First-principles data

formula & space group & system & method & remark & result \\
\hline
Zn₁₁NiMg & C2/m & - & DFT-r2SCAN & metallic, and in good metals electrons carry most of the heat & K/μ 4.57; P-wave velocity VP 4.13 km s⁻¹; transverse acoustic velocity 1.70 km s⁻¹; mean sound speed 1.92 km s⁻¹; Debye temperature TD 235 K; lower limit of lattice thermal conductivity 0.71 W/(m·K) \\
Cs2NpPu2Se6 & C2/m & - & r2SCAN+rVV10 & - & volume magnetization μ0M 0.38 T \\
AlSc₇ & Fm3̄m & - & DFT-r2SCAN & - & absorption cross section per unit volume of a small sphere in water from 400 to 700 nm 25 μm²/μm³; absorption cross section per unit volume of a small sphere in water from 700 to 1350 nm 5.3 μm²/μm³ \\
Co₂K₆O₇ & P2₁/c & - & DFT-HSE06 & - & calculated smallest direct gap 3.23 eV \\
SrY3Fe & Pm-3m & - & DFT-r2SCAN & - & D(EF) 0.74 per eV per atom \\
ZnInGaO4 & R3m & Zr on Ga's site & r2SCAN with HSE06 band edges & further charges may be stable & (+/0) thermodynamic transition level below the conduction band edge 0.03 eV \\
sodium triselenide & Pnma & As_Se, site 4c at 0.38 0.25 0.2 & r2SCAN with HSE06 band edges & - & number of unpaired electrons in the +1 charge state 0.00; number of unpaired electrons in the 0 charge state 1; number of unpaired electrons in the -1 charge state 0.00 \\
CaBiO3 & P21/c & holes & HSE06 + spin-orbit coupling & - & highest power factor normalised by the relaxation time at room temperature 15 ×10¹⁰ W/(m K² s); highest power factor normalised by the relaxation time at 600 K 29 ×10¹⁰ W/(m K² s); highest power factor normalised by the relaxation time at 900 K 40 ×10¹⁰ W/(m K² s) \\
ScMnN & P4/nmm & double counting: fixed, kelvin: 600 & r2SCAN+DMFT at 600 K with a fixed double counting & - & proportion of states on the magnetic ions at the poorer edge of the DMFT band gap, defined as 0 if the gap is absent or set by a broad band 0.00 % \\
BiF5 & I4/m & Sn on Bi's site, in equilibrium with the phases into which the crystal would decompose & r2SCAN+rVV10 with HSE06 band edges & - & E_f(q = +1, EF = E_VBM) 0.47 eV; E_f(q = 0, EF = E_VBM) 1.35 eV; E_f(q = -1, EF = E_VBM) 4.16 eV \\
C₇H₇NO₃ & P1̄ & - & DFT-HSE06 & - & calculated smallest direct gap 3.23 eV; calculated Eg (with SOC) 3.06 eV \\
ScZrRuFe & F-43m & - & DFT-HSE06 & - & electronic density of states near the Fermi level (within about 0.2 eV) 0.391 states/eV per atom; mean magnitude of the group velocity on the Fermi surface 7.098 10⁵ m/s \\